According to r²SCAN, BaPd$_2$SnSb (P2$_1$/m, #11) has a unit cell volume of 243.5 Å³ and a number of formula units Z of 2.
According to r²SCAN, YGe$_3$N$_3$ (P$\bar{3}$m1, #164) has a volume of the unit cell (14 atoms) of 223.4 Å³.
According to r²SCAN, Ho$_4$Ir$_7$Ge$_6$ (Im$\bar{3}$m, #229) has a unit-cell volume of 577.0 Å³ and a number of formula units Z of 2.
According to r²SCAN, Ru2Si2U (I4/mmm, #139) (remark: not the ground state; doubtful) has a volume of the unit cell of 165.7 Å³, a number of atoms in the cell of 10 and a volume per atom of 16.57 Å³.
According to r²SCAN, Th(PO$_4$)F (P2$_1$/m, #11) has a volume of the conventional unit cell (14 atoms) of 208.5 Å³.
According to r2SCAN+rVV10, Cr2Se3 (R-3c) has a conventional cell volume (hexagonal axes) of 593.7 Å³, a number of formula units Z of 6 and a volume per atom of 19.79 Å³.
At the MACE-MPA-0 (machine-learned potential) level, NbW (Cmmm, #65) shows a volume of the conventional unit cell (Z = 2) of 68.03 Å³.
According to PBE+U, CdMnTe$_2$ (Cm, #8) has a volume of the unit cell of 280.1 Å³, a number of atoms in the cell of 8 and a volume per atom of 35.02 Å³.